HSE06 + spin-orbit coupling run on Gd2S3-type scandia [Pnma], n-type carriers finished: largest ratio of power factor to scattering time at 300 K = 3.7 ×10¹⁰ W/(m K² s), largest ratio of power factor to scattering time at 600 K = 10 ×10¹⁰ W/(m K² s), largest ratio of power factor to scattering time at 900 K = 17 ×10¹⁰ W/(m K² s)
r²SCAN + spin-orbit coupling run on orthorhombic PbCa3H2 [Cmcm], n-type carriers (remark: The undoped crystal's own electrons and holes change the coefficient by 10 μV/K or more up to 10¹⁸ per cm³ at 300 K, up to 10¹⁹ at 600 K and up to 10¹⁹ at 900 K, and the second set's often at heavier doping and lower temperature too. Those values hang on the gap, and on giving electrons and holes the same relaxation time. r2SCAN usually makes a gap too narrow. HSE06 gives these bands a gap of 0.26 eV) finished: largest ratio of power factor to scattering time at 300 K = 3.2 ×10¹⁰ W/(m K² s), largest ratio of power factor to scattering time at 600 K = 8.1 ×10¹⁰ W/(m K² s), largest ratio of power factor to scattering time at 900 K = 13 ×10¹⁰ W/(m K² s)
HSE06 + spin-orbit coupling run on C2H4N8O2Rb2 [P21/c], electrons (remark: The electrons are so heavy that they may hop rather than move in bands, which the calculation assumes) finished: largest ratio of power factor to scattering time at 300 K = 5.9 ×10¹⁰ W/(m K² s), largest ratio of power factor to scattering time at 600 K = 7.4 ×10¹⁰ W/(m K² s), largest ratio of power factor to scattering time at 900 K = 7.1 ×10¹⁰ W/(m K² s)
HSE06 + spin-orbit coupling run on monoclinic Nb4Li2O11 [C2/m], holes (remark: The holes are so heavy that they may hop rather than move in bands, which the calculation assumes) finished: largest ratio of power factor to scattering time at 300 K = 8.7 ×10¹⁰ W/(m K² s), largest ratio of power factor to scattering time at 600 K = 12 ×10¹⁰ W/(m K² s), largest ratio of power factor to scattering time at 900 K = 15 ×10¹⁰ W/(m K² s)
r²SCAN + spin-orbit coupling run on monoclinic Nb3CuO8 [P21/c], holes (remark: The undoped crystal's own electrons and holes change the coefficient by 10 μV/K or more up to 10¹⁹ per cm³ at 600 K and up to 10²⁰ at 900 K, and the second set's often at heavier doping and lower temperature too. Those values, of which some even have their sign reversed, hang on the gap, and on giving electrons and holes the same relaxation time. r2SCAN usually makes a gap too narrow. HSE06 gives these bands a gap of 1.76 eV; The holes are so heavy that they may hop rather than move in bands, which the calculation assumes) finished: largest ratio of power factor to scattering time at 300 K = 5.7 ×10¹⁰ W/(m K² s), largest ratio of power factor to scattering time at 600 K = 5.5 ×10¹⁰ W/(m K² s)
r²SCAN + spin-orbit coupling run on rhombohedral silver hexafluoroarsenate [R-3], holes (remark: The holes are so heavy that they may hop rather than move in bands, which the calculation assumes) finished: largest ratio of power factor to scattering time at 300 K = 5.6 ×10¹⁰ W/(m K² s), largest ratio of power factor to scattering time at 600 K = 3.5 ×10¹⁰ W/(m K² s), largest ratio of power factor to scattering time at 900 K = 2.4 ×10¹⁰ W/(m K² s)
r²SCAN + spin-orbit coupling run on triclinic C12H12Br2CdN2O2 [P-1], n-type carriers finished: largest ratio of power factor to scattering time at 300 K = 5.7 ×10¹⁰ W/(m K² s), largest ratio of power factor to scattering time at 600 K = 8.5 ×10¹⁰ W/(m K² s), largest ratio of power factor to scattering time at 900 K = 9.4 ×10¹⁰ W/(m K² s)
HSE06 + spin-orbit coupling run on orthorhombic calcium titanate [Imma], n-type carriers finished: peak τ-scaled power factor σS²/τ at 300 K under the constraint abs(S) ≥ 100 μV K⁻¹ = 19 ×10¹⁰ W/(m K² s)
r²SCAN + spin-orbit coupling run on orthorhombic Cu2SiSe2S [Cmc21], holes (remark: The undoped crystal's own electrons and holes change the coefficient by 10 μV/K or more up to 10¹⁸ per cm³ at 900 K, and the second set's often at heavier doping and lower temperature too. Those values hang on the gap, and on giving electrons and holes the same relaxation time. r2SCAN usually makes a gap too narrow. HSE06 gives these bands a gap of 1.87 eV) finished: largest ratio of power factor to scattering time at 300 K = 7.1 ×10¹⁰ W/(m K² s), largest ratio of power factor to scattering time at 600 K = 22 ×10¹⁰ W/(m K² s), largest ratio of power factor to scattering time at 900 K = 39 ×10¹⁰ W/(m K² s)
HSE06 + spin-orbit coupling run on monoclinic BaSe2F10 [C2/c], n-type carriers finished: largest ratio of power factor to scattering time at 300 K = 9.3 ×10¹⁰ W/(m K² s), largest ratio of power factor to scattering time at 600 K = 14 ×10¹⁰ W/(m K² s), largest ratio of power factor to scattering time at 900 K = 15 ×10¹⁰ W/(m K² s)
r²SCAN + spin-orbit coupling run on orthorhombic AuLaSrS3 [Cmcm], n-type carriers finished: peak τ-scaled power factor σS²/τ at 600 K under the constraint abs(S) ≥ 100 μV K⁻¹ = 15 ×10¹⁰ W/(m K² s)
HSE06 + spin-orbit coupling run on triclinic ZrBiO4 [P-1], n-type carriers finished: largest ratio of power factor to scattering time at 300 K = 4.4 ×10¹⁰ W/(m K² s), largest ratio of power factor to scattering time at 600 K = 11 ×10¹⁰ W/(m K² s), largest ratio of power factor to scattering time at 900 K = 15 ×10¹⁰ W/(m K² s)
HSE06 + spin-orbit coupling run on orthorhombic thallium(I) orthovanadate [Imm2], n-type carriers finished: largest ratio of power factor to scattering time at 300 K = 23 ×10¹⁰ W/(m K² s), largest ratio of power factor to scattering time at 600 K = 42 ×10¹⁰ W/(m K² s), largest ratio of power factor to scattering time at 900 K = 49 ×10¹⁰ W/(m K² s)
HSE06 run on monoclinic samarium metaborate [C2/c], n-type carriers finished: largest ratio of power factor to scattering time at 300 K = 20 ×10¹⁰ W/(m K² s), largest ratio of power factor to scattering time at 600 K = 33 ×10¹⁰ W/(m K² s), largest ratio of power factor to scattering time at 900 K = 40 ×10¹⁰ W/(m K² s)
r²SCAN + spin-orbit coupling run on tetragonal Na2AlO4H4Cl [P4/nmm], holes finished: largest ratio of power factor to scattering time at 300 K = 10 ×10¹⁰ W/(m K² s), largest ratio of power factor to scattering time at 600 K = 16 ×10¹⁰ W/(m K² s), largest ratio of power factor to scattering time at 900 K = 18 ×10¹⁰ W/(m K² s)
HSE06 + spin-orbit coupling run on hexagonal ordered Ba0.5Ca0.5As [P-6m2], n-type carriers finished: largest ratio of power factor to scattering time at 300 K = 4.1 ×10¹⁰ W/(m K² s), largest ratio of power factor to scattering time at 600 K = 13 ×10¹⁰ W/(m K² s), largest ratio of power factor to scattering time at 900 K = 32 ×10¹⁰ W/(m K² s)
HSE06 + spin-orbit coupling run on CoO2H [R-3m], holes finished: largest ratio of power factor to scattering time at 300 K = 26 ×10¹⁰ W/(m K² s), largest ratio of power factor to scattering time at 600 K = 48 ×10¹⁰ W/(m K² s), largest ratio of power factor to scattering time at 900 K = 67 ×10¹⁰ W/(m K² s)
HSE06 + spin-orbit coupling run on orthorhombic ordered Ba0.5Sr0.5ZrO3 [Cmmm], n-type carriers finished: largest ratio of power factor to scattering time at 300 K = 7.9 ×10¹⁰ W/(m K² s), largest ratio of power factor to scattering time at 600 K = 30 ×10¹⁰ W/(m K² s), largest ratio of power factor to scattering time at 900 K = 59 ×10¹⁰ W/(m K² s)
r²SCAN + spin-orbit coupling run on tetragonal SrNa2P4O12 [P4/nbm], holes finished: largest ratio of power factor to scattering time at 300 K = 4.3 ×10¹⁰ W/(m K² s), largest ratio of power factor to scattering time at 600 K = 6.4 ×10¹⁰ W/(m K² s), largest ratio of power factor to scattering time at 900 K = 7.8 ×10¹⁰ W/(m K² s)
r²SCAN + spin-orbit coupling run on tetragonal iron trigallide [P42/mnm], n-type carriers (remark: The undoped crystal's own electrons and holes change the coefficient by 10 μV/K or more up to 10¹⁹ per cm³ at 600 K and up to 10²⁰ at 900 K, and the second set's often at heavier doping and lower temperature too. Those values hang on the gap, and on giving electrons and holes the same relaxation time. HSE06 gives these bands a gap of 0.94 eV) finished: largest ratio of power factor to scattering time at 300 K = 10 ×10¹⁰ W/(m K² s), largest ratio of power factor to scattering time at 600 K = 28 ×10¹⁰ W/(m K² s), largest ratio of power factor to scattering time at 900 K = 40 ×10¹⁰ W/(m K² s)
HSE06 + spin-orbit coupling run on phenacite-type lithium molybdate, holes (remark: The holes are so heavy that they may hop rather than move in bands, which the calculation assumes) finished: largest ratio of power factor to scattering time at 300 K = 5.5 ×10¹⁰ W/(m K² s), largest ratio of power factor to scattering time at 600 K = 4.9 ×10¹⁰ W/(m K² s), largest ratio of power factor to scattering time at 900 K = 4.4 ×10¹⁰ W/(m K² s)
r²SCAN + spin-orbit coupling run on Ba2CaSnS4 [P2/m], holes finished: peak τ-scaled power factor σS²/τ at 300 K under the constraint abs(S) ≥ 100 μV K⁻¹ = 20 ×10¹⁰ W/(m K² s)
r²SCAN + spin-orbit coupling run on orthorhombic Bi2O6Se [Ccce], holes finished: largest ratio of power factor to scattering time at 300 K = 15 ×10¹⁰ W/(m K² s), largest ratio of power factor to scattering time at 600 K = 25 ×10¹⁰ W/(m K² s), largest ratio of power factor to scattering time at 900 K = 29 ×10¹⁰ W/(m K² s)
r²SCAN + spin-orbit coupling run on tetragonal lithium nitridotungstate [P42/nmc], n-type carriers finished: peak τ-scaled power factor σS²/τ at 300 K under the constraint abs(S) ≥ 100 μV K⁻¹ = 11 ×10¹⁰ W/(m K² s)